Simulation summary

At the PBEsol level, MgCdC12 (P6/mmm) shows a cell volume of 165.6 Å³, a number of atoms in the cell of 14 and a volume per atom of 11.83 Å³.

According to AM05, L10 FePd (P4/mmm) has a cell volume of 26.27 Å³ and a number of formula units Z of 1.